1. pyrite-type PtN2: HSE06 complexity factor of the holes in HSE06 8.4, hole mass in HSE06, in the lightest direction 0.39 mₑ, hole mass in HSE06, in the heaviest direction 0.39 mₑ, least vertical distance from the holes' band to the next, near its edge, in HSE06 0.00 eV, assured complexity factor of the holes in HSE06 8.4, assured density-of-states mass of the holes in HSE06 1.60 mₑ